Computed values

AMSET without the carriers' screening of phonons (r²SCAN's bands fitted to HSE06's, with spin-orbit coupling) gives In2CuLiTe4 (#82) a POP share of the total hole scattering rate at 600 K (pure crystal) of 93 %, a ratio of the maximum p-type power factor along the best axis to the worst-axis power factor at the same carrier concentration (AMSET, 600 K) of 1.1, a (S²σ)_max for hole doping along the highest-PF axis (AMSET, T = 600 K) of 16.9 μW/(cm K²), a p-type conductivity at p = 10¹⁹ cm⁻³ and 600 K (AMSET) of 53 S/cm and a hole mobility at p = 10¹⁹ cm⁻³ and 600 K (AMSET) of 33 cm²/Vs.

AMSET without the carriers' screening of phonons (r²SCAN's bands fitted to HSE06's, with spin-orbit coupling) gives wurtz-kesterite ZnAg2SiS4 a POP share of the total hole scattering rate at 600 K (pure crystal) of 93 %, a ratio of the maximum p-type power factor along the best axis to the worst-axis power factor at the same carrier concentration (AMSET, 600 K) of 1.2, a (S²σ)_max for hole doping along the highest-PF axis (AMSET, T = 600 K) of 4.4 μW/(cm K²), a p-type conductivity at p = 10¹⁹ cm⁻³ and 600 K (AMSET) of 4 S/cm and a hole mobility at p = 10¹⁹ cm⁻³ and 600 K (AMSET) of 2 cm²/Vs.

AMSET without the carriers' screening of phonons (r²SCAN's bands fitted to HSE06's, with spin-orbit coupling) predicts that BiZnO3 (R3) has a POP share of the total hole scattering rate at 600 K (pure crystal) of 95 %, a ratio of the maximum p-type power factor along the best axis to the worst-axis power factor at the same carrier concentration (AMSET, 600 K) of 1.5, a (S²σ)_max for hole doping along the highest-PF axis (AMSET, T = 600 K) of 4.3 μW/(cm K²), a p-type conductivity at p = 10¹⁹ cm⁻³ and 600 K (AMSET) of 2 S/cm and a hole mobility at p = 10¹⁹ cm⁻³ and 600 K (AMSET) of 1 cm²/Vs.

AMSET without the carriers' screening of phonons (r²SCAN's bands fitted to HSE06's, with spin-orbit coupling) predicts that Y2SeS2 (Immm) has a POP share of the total hole scattering rate at 600 K (pure crystal) of 98 %, a ratio of the maximum p-type power factor along the best axis to the worst-axis power factor at the same carrier concentration (AMSET, 600 K) of 3.2, a (S²σ)_max for hole doping along the highest-PF axis (AMSET, T = 600 K) of 8.1 μW/(cm K²), a p-type conductivity at p = 10¹⁹ cm⁻³ and 600 K (AMSET) of 9 S/cm and a hole mobility at p = 10¹⁹ cm⁻³ and 600 K (AMSET) of 6 cm²/Vs.